Within PBEsol+DMFT, HfNbZn6 in P4/mmm is found to have a largest lasting moment of a d shell in the paramagnet of 0.182 μB, a largest instantaneous moment of a d shell of 1.780 μB and a mass enhancement of the quasiparticles of 1.066.
Within r²SCAN+SOC, BiTeI in #156 (remark: The undoped crystal's own electrons and holes change the coefficient by 10 μV/K or more up to 10¹⁹ per cm³ at 600 K and up to 10¹⁹ at 900 K, and the second set's often at heavier doping and lower temperature too. Those values, of which some even have their sign reversed, hang on the gap, and on giving electrons and holes the same relaxation time. r2SCAN usually makes a gap too narrow. HSE06 gives these bands a gap of 0.44 eV) is found to have a undoped Seebeck coefficient with scattering by density of states (300 K) of -324 μV/K, a undoped Seebeck coefficient with scattering by density of states (600 K) of -230 μV/K and a undoped Seebeck coefficient with scattering by density of states (900 K) of -182 μV/K.
the rhombohedral MoS2(0001)/hexagonal GaN(0001)A interface was studied in r²SCAN+rVV10 with HSE06 band edges, where its valence offset (film less substrate) equals 2.03 eV and its conduction offset (film less substrate) equals 0.245 eV.
Li2GeVO5 in #129 was studied in r²SCAN+U, where its shear modulus equals 56.3 GPa, its Young's modulus equals 143 GPa, its Poisson ratio equals 0.27, its density equals 3.78 g/cm³, its hydrostatic bulk modulus equals 98.1 GPa and its universal anisotropy index equals 0.56.
Within r²SCAN+rVV10, a single titanium impurity atom in β-MoTe2 (remark: it replaces Mo) is found to have a heat of solution at saturation of 0.68 eV and a change of volume of 1.4 Å³ per solute atom.
CsAgBr2 in Cmcm was studied in r²SCAN+rVV10 and r²SCAN, where its electron Frohlich coupling equals 2.83, its electron polaron binding equals 40 meV, its electron polaron mass equals 0.58 m_e, its hole Frohlich coupling equals 6.86 and its mean longitudinal polar phonon equals 14 meV.
Within r²SCAN+SOC, the (0 1 0) surface of In5N2AsSb2 in #8 (thickness t = 6.0 Å) is found to have a calculated band gap of 0.6 eV.
RuAuF6 in #12 was studied in r²SCAN+SOC, where its orbital moments (spins along b, Ru) equals -0.023 μB.